orthorhombic Zr₂NbFe₂ (Immm, orthorhombic) | PET-OMat-S (machine-learned potential) | bulk modulus B_0: 145 GPa
orthorhombic NiPt₃ (Pmmm, orthorhombic) | r2SCAN | bulk modulus B_0: 250 GPa